Simulation summary

| formula | space group | theory | result |
|---|---|---|---|
| rhombohedral Sr<sub>3</sub>YPd<sub>8</sub> | R3m | DFT (r2SCAN) | energy above hull 52 meV/atom; cohesive energy 4.20 eV/atom; states at Fermi level 0.56 per eV per atom; unenhanced Sommerfeld coefficient 16.0 mJ/(mol K²); density 8.40 g/cm³ |
| monoclinic RhInSn<sub>3</sub> | C2/m | DFT (r2SCAN) | energy above hull 125 meV/atom; cohesive energy 3.70 eV/atom; states at Fermi level 0.33 per eV per atom; unenhanced Sommerfeld coefficient 3.90 mJ/(mol K²); density 8.07 g/cm³; formation energy with spin-orbit coupling -0.172 eV/atom |